{"compound": "W2B3", "space_group": "#63", "method": "r2SCAN meta-GGA", "magnetic moment per formula unit [μB]": 0.00}
{"compound": "La7Se10", "space_group": "#2", "method": "r2SCAN meta-GGA", "net moment m per formula unit [μB]": 0.00}
{"compound": "Li2MoO2F", "space_group": "Cmc21", "method": "r2SCAN+U", "total spin moment [μB per formula unit]": 0.00}
{"compound": "SrCaSbH", "space_group": "Cmcm", "method": "HSE06 hybrid DFT", "magnetic moment [μB per formula unit]": 0.00}
{"compound": "VFe5C2", "space_group": "P21", "method": "r2SCAN meta-GGA", "remark": "doubtful; another spin order may be lower", "magnetic moment [μB per formula unit]": 10.88}
{"compound": "ZrCrAl6", "space_group": "P4/mmm", "method": "LDA+SOC", "net moment per formula unit [μB]": 1.33}
{"compound": "BaMg2S3", "space_group": "Immm", "method": "r2SCAN meta-GGA", "net moment [μB/formula unit]": 0.00}
{"compound": "AlB2-type CrB2", "method": "TM", "remark": "other calculations of this phase find no net moment", "net moment per formula unit [μB]": 1.50}
{"compound": "Sr2Ga3Si4", "space_group": "#139", "method": "r2SCAN meta-GGA", "magnetic moment [μB per formula unit]": 0.00}
{"compound": "Ba3Sm4O9", "space_group": "#146", "method": "r2SCAN meta-GGA", "remark": "4f moments left out", "magnetic moment [μB/formula unit]": 0.00}
{"compound": "Ni2ZrTiO6", "space_group": "R3", "method": "mTASK", "remark": "another spin order may be lower", "total magnetic moment per formula unit [μB]": 4.0}
{"compound": "SrCu2Sn2", "space_group": "#12", "method": "r2SCAN meta-GGA", "total magnetic moment per formula unit [μB]": 0.00}